## TlMnBr4 (P-1, no. 2)
r²SCAN+U+rVV10 results
⟨V_Bader⟩(Tl): 32.9 Å3
⟨V_Bader⟩(Mn): 11.1 Å3
⟨V_Bader⟩(Br): 34.1 Å3

## monoclinic wolframite-type copper tungstate
r²SCAN results
⟨V_Bader⟩(Cu): 9.0 Å3
⟨V_Bader⟩(W): 8.9 Å3
⟨V_Bader⟩(O): 11.8 Å3

## Sc3Ni2In (P4/mmm, no. 123)
r²SCAN results
⟨V_Bader⟩(Sc): 11.6 Å3
⟨V_Bader⟩(Ni): 21.5 Å3
⟨V_Bader⟩(In): 29.2 Å3

## Mg3PdGa (Pmmn, no. 59)
r²SCAN results
⟨V_Bader⟩(Mg): 7.2 Å3
⟨V_Bader⟩(Pd): 37.1 Å3
⟨V_Bader⟩(Ga): 35.0 Å3

## AgCrIO6 (P-31c, no. 163)
r²SCAN results
⟨V_Bader⟩(Ag): 16.6 Å3
⟨V_Bader⟩(Cr): 7.2 Å3
⟨V_Bader⟩(I): 8.8 Å3
⟨V_Bader⟩(O): 13.0 Å3

## Y2Cu3Zn (Fmmm, no. 69)
r²SCAN results
⟨V_Bader⟩(Y): 16.0 Å3
⟨V_Bader⟩(Cu): 20.1 Å3
⟨V_Bader⟩(Zn): 20.2 Å3

## calcium thioaluminate (Fddd, no. 70)
r²SCAN results
⟨V_Bader⟩(Ca): 14.3 Å3
⟨V_Bader⟩(Al): 5.1 Å3
⟨V_Bader⟩(S): 32.0 Å3

## AuGaBr5 (C2/c, no. 15)
r²SCAN+rVV10 results
⟨V_Bader⟩(Au): 24.2 Å3
⟨V_Bader⟩(Ga): 13.1 Å3
⟨V_Bader⟩(Br): 36.1 Å3

## TlTiVCl6 (C2/c)
r²SCAN+U+rVV10 results
⟨V_Bader⟩(Tl): 32.9 Å3
⟨V_Bader⟩(Ti): 9.6 Å3
⟨V_Bader⟩(V): 11.3 Å3
⟨V_Bader⟩(Cl): 30.5 Å3

## La2Mg4NiRu (Amm2, no. 38)
r²SCAN results
⟨V_Bader⟩(La): 26.6 Å3
⟨V_Bader⟩(Mg): 12.6 Å3
⟨V_Bader⟩(Ni): 35.4 Å3
⟨V_Bader⟩(Ru): 42.5 Å3

## FrKHfO3 (Cmcm, no. 63)
r²SCAN results
⟨V_Bader⟩(Fr): 38.8 Å3
⟨V_Bader⟩(K): 18.5 Å3
⟨V_Bader⟩(Hf): 11.5 Å3
⟨V_Bader⟩(O): 17.6 Å3

## LaY2Mg3Ir2Pd (Amm2)
r²SCAN results
⟨V_Bader⟩(La): 22.3 Å3
⟨V_Bader⟩(Y): 16.4 Å3
⟨V_Bader⟩(Mg): 7.5 Å3
⟨V_Bader⟩(Ir): 37.3 Å3
⟨V_Bader⟩(Pd): 40.7 Å3